1. PdSn2(s): r2SCAN reaction volume change ΔV/V0 (elements → compound) -6.52 %, formation enthalpy -121.5 kJ/mol, E(compound) − E(competing phases) -7.2 kJ/mol
2. Hf2Ru3Si4 [C2/c]: r2SCAN energy above the convex hull 0.0 meV/atom, cohesive energy Ec 6.46 eV per atom, DOS at EF 0.34 per eV per atom, γ_band 7.29 mJ/(mol K²), crystal density 9.76 g/cm^3, ΔEf with SOC -0.867 eV per atom
3. SmNiGa [Pnma, no. 62]: r2SCAN energy above the convex hull 0.0 meV/atom, DOS at EF 0.59 per eV per atom, γ_band 4.17 mJ/(mol K²), crystal density 8.36 g/cm^3
4. ZrTiPd6 [P4/mmm]: r2SCAN energy above the convex hull 17 meV/atom, cohesive energy Ec 5.11 eV per atom, DOS at EF 0.23 per eV per atom, γ_band 4.24 mJ/(mol K²), crystal density 10.5 g/cm^3
5. glassy SiO2-K2O-Na2O (molar ratio 75.8:18.6:5.6): r2SCAN+rVV10 (remark: a learned potential made the glass) vibrational entropy at room temperature 2.30 k_B per atom, vibrational zero-point energy 87.6 meV/atom
6. Ca2Pt5Ge3 [Ibam, no. 72]: r2SCAN energy above the convex hull 19 meV/atom, cohesive energy Ec 5.25 eV per atom, DOS at EF 0.52 per eV per atom, γ_band 12.2 mJ/(mol K²), crystal density 11.26 g/cm^3, ΔEf with SOC -0.802 eV per atom
7. L12 Ni3Ge: r2SCAN, harmonic, at constant volume r²SCAN-calculated harmonic lattice heat capacity Cv at 298 K 92.4 J/(mol K)
8. Na6MgCl8 Suzuki phase: a learned potential, quasi-harmonic to first order, at constant pressure, on a structure that the potential relaxed and DFT didn't heat capacity at constant pressure at 300 K by a learned potential 369 J/(mol K)
9. La3Pd4Ge4 [Immm]: r2SCAN molar heat capacity at constant volume at 50 K 126 J/(mol K), molar heat capacity at constant volume at 100 K 211 J/(mol K), molar heat capacity at constant volume at 200 K 255 J/(mol K), molar heat capacity at constant volume at 298 K 265 J/(mol K), molar heat capacity at constant volume at 600 K 272 J/(mol K), molar heat capacity at constant volume at 1000 K 274 J/(mol K)
10. Ca3Ga2N4 [I41/acd]: r2SCAN, harmonic, at constant volume r²SCAN-calculated harmonic lattice heat capacity Cv at 298 K 179.1 J/(mol K)
11. Y2ScP3 [I4/mmm, no. 139]: r2SCAN energy above the convex hull 38 meV/atom, cohesive energy Ec 5.51 eV per atom, DOS at EF 0.08 per eV per atom, γ_band 1.20 mJ/(mol K²), crystal density 4.03 g/cm^3
12. Mg2Au2Ga [P4/mbm, no. 127]: r2SCAN energy above the convex hull 80 meV/atom, cohesive energy Ec 3.05 eV per atom, DOS at EF 0.28 per eV per atom, γ_band 3.30 mJ/(mol K²), crystal density 9.19 g/cm^3, ΔEf with SOC -0.444 eV per atom
13. amorphous La69Zr31 oxide: r2SCAN+rVV10 (remark: a learned potential made the glass) vibrational entropy at room temperature 2.93 k_B per atom, vibrational zero-point energy 54.1 meV/atom
14. Mg(NO3)3 [Cc, no. 9]: r2SCAN energy above the convex hull 94 meV/atom, cohesive energy Ec 3.80 eV per atom, DOS at EF 0.45 per eV per atom, γ_band 13.9 mJ/(mol K²), crystal density 2.00 g/cm^3
15. V2Ru3 [I4/mmm, no. 139]: r2SCAN energy above the convex hull 64 meV/atom, cohesive energy Ec 5.88 eV per atom, DOS at EF 0.74 per eV per atom, γ_band 8.75 mJ/(mol K²), crystal density 9.91 g/cm^3
16. YBO3 [R-3c]: a learned potential, quasi-harmonic to first order, at constant pressure, without any electrons' part, on a structure that the potential relaxed and DFT didn't heat capacity at constant pressure at 300 K by a learned potential 81.0 J/(mol K)